Calculated properties

ZnCrP2O7 [P21/c] was studied in r2SCAN+U, where its energy separation to the next valence band of the same spin equals 0.00 eV.
Within r²SCAN, a (010) slab of calcium hafnium oxide (Ca4Hf4O11) [Pm] (Ca2O-terminated, with 2 O beneath, from the bulk band edges) is found to have an E_vac − E_VBM of 2.90 eV.
An Y-for-Th substitution (Y(Th)) in thorium chloride [I41/amd] (in the growth regime where the defect forms most readily) was studied in r2SCAN+rVV10 with HSE06 band edges (remark: further charges may be stable), where its ΔHf (EF = E_VBM + Eg/2) equals 0.06 eV.
RbKMgCl4 [I4mm] was studied in PBEsol, where its low-frequency dielectric constant equals 10.1.